Cs6CaCl8 (R-3) by HSE06 → calculated least direct gap 6.21 eV, calculated band gap with spin-orbit coupling 6.09 eV
C₁₂H₁₇NO₄ (P1̄) by HSE06 → calculated least direct gap 3.32 eV, calculated band gap with spin-orbit coupling 3.31 eV
hexagonal lanthanum oxysulphide, single point on the r2SCAN geometry by G₀W₀@HSE06 → calculated least direct gap 5.29 eV
K2PbSc2O6 (C2/m) by HSE06 → calculated least direct gap 3.93 eV, calculated band gap with spin-orbit coupling 3.85 eV, calculated least direct gap with spin-orbit coupling 3.93 eV
Cs₃As₂Cl₉ (P3̄m1) by HSE06 → calculated least direct gap 3.20 eV, calculated band gap with spin-orbit coupling 3.18 eV
Ca2PbGeTe4 (Cmmm) by HSE06 → calculated least direct gap 1.20 eV
SnLu₂O₄ (P2₁2₁2₁) by r2SCAN+rVV10 → calculated least direct gap 1.74 eV
Rb5H4At (C2/m) by r2SCAN+rVV10 → calculated least direct gap 3.30 eV, calculated band gap with spin-orbit coupling 3.13 eV, calculated least direct gap with spin-orbit coupling 3.20 eV
Ho₂OSeF₂ (P6₃/m) by HSE06 (remark: 4f levels left out) → calculated least direct gap 3.90 eV
In₂MgTe₂Se₂ (C2) by HSE06 → calculated least direct gap 1.89 eV
Cs2UI4Br2 (P-1) by HSE06 → calculated least direct gap 2.62 eV
HfAs2S2 (R-3m) by HSE06 → calculated least direct gap 1.44 eV